Calculated properties

With r²SCAN, we obtain for Nb₄GaC₃ (No. 194) a superconducting gap Δ of 0.086 meV, a London length λ_L of 67 nm, a SC coherence length (ξ) of 800 nm, an electronic specific heat coefficient γ including electron-phonon enhancement of 7.5 mJ/(K² mol of formula units), a total density of states at E_F (spin up + spin down) of 0.28 per eV per atom and a plasma frequency of 3.5 eV.
With r²SCAN, we obtain for HfCuSi₂ (No. 129) a superconducting gap Δ of 0.037 meV, a London length λ_L of 51 nm, a SC coherence length (ξ) of 2500 nm, an electronic specific heat coefficient γ including electron-phonon enhancement of 4.3 mJ/(K² mol of formula units), a total density of states at E_F (spin up + spin down) of 0.33 per eV per atom and a plasma frequency of 4.5 eV.
With r²SCAN, we obtain for LaHf2Ir2 (I4/mmm) a superconducting gap Δ of 0.084 meV, a London length λ_L of 65 nm, a SC coherence length (ξ) of 640 nm, an electronic specific heat coefficient γ including electron-phonon enhancement of 14 mJ/(K² mol of formula units), a total density of states at E_F (spin up + spin down) of 0.80 per eV per atom and a plasma frequency of 3.7 eV.
Calculations on LuZnSn₂ (No. 129) with PBEsol with spin–orbit coupling yield a superconducting gap Δ of 0.15 meV, a spread in the pairing gap Δ of 36 %, a London length λ_L of 48 nm, a SC coherence length (ξ) of 650 nm, an electronic specific heat coefficient γ including electron-phonon enhancement of 6.0 mJ/(K² mol of formula units) and a total density of states at E_F (spin up + spin down) of 0.41 per eV per atom.
Calculations on Hf₄BN₃ (No. 221) with r²SCAN yield a superconducting gap Δ of 0.62 meV, a spread in the pairing gap Δ of 62 %, a London length λ_L of 43 nm, a SC coherence length (ξ) of 160 nm, an electronic specific heat coefficient γ including electron-phonon enhancement of 7.9 mJ/(K² mol of formula units) and a total density of states at E_F (spin up + spin down) of 0.26 per eV per atom.
With PBEsol with spin–orbit coupling, we obtain for HfZr₂N (No. 36) a superconducting gap Δ of 0.028 meV, a London length λ_L of 87 nm, a SC coherence length (ξ) of 1400 nm, an electronic specific heat coefficient γ including electron-phonon enhancement of 9.5 mJ/(K² mol of formula units), a total density of states at E_F (spin up + spin down) of 0.74 per eV per atom and a plasma frequency of 2.6 eV.
With r²SCAN, we obtain for LaRh2Zn4 (P42/mnm) a superconducting gap Δ of 0.020 meV, a London length λ_L of 49 nm, a SC coherence length (ξ) of 5000 nm, an electronic specific heat coefficient γ including electron-phonon enhancement of 7.9 mJ/(K² mol of formula units), a total density of states at E_F (spin up + spin down) of 0.34 per eV per atom and a plasma frequency of 4.8 eV.
Calculations on SrAuIn₃ (No. 107) with r²SCAN yield a superconducting gap Δ of 0.044 meV, a London length λ_L of 42 nm, a SC coherence length (ξ) of 3100 nm, an electronic specific heat coefficient γ including electron-phonon enhancement of 6.4 mJ/(K² mol of formula units), a total density of states at E_F (spin up + spin down) of 0.38 per eV per atom and a plasma frequency of 5.7 eV.